DFT results

We ran HSE06+BSE on BaZrF6 (Fm-3m) (-1.5% biaxial strain in the (110) plane) and found that its median optical transition energy E_med is 9.908 eV.
We ran GGA-PBEsol on Bi₂O₆PbSr (R3, rhombohedral) (constrained to the SrBi₂TiO₆ lattice) and found that its median optical transition energy E_med is 5.627 eV.
When HSeY (P-6m2, hexagonal) is calculated with GGA-PBEsol, the median optical transition energy E_med is 4.924 eV.
We ran GGA-PBEsol on Cu₂GeMgSe₄ (I-4, tetragonal) and found that its median optical transition energy E_med is 2.103 eV.